First-principles data

r²SCAN+rVV10 predicts that Zn₂HgMgSe₄ in #121 has a S_vib(50 K) of 53.6 J/(mol K), a S_vib(100 K) of 125.6 J/(mol K), a S_vib(200 K) of 235.2 J/(mol K), a S_vib(298 K) of 308.0 J/(mol K), a S_vib(600 K) of 444.0 J/(mol K) and a S_vib(1000 K) of 544.8 J/(mol K).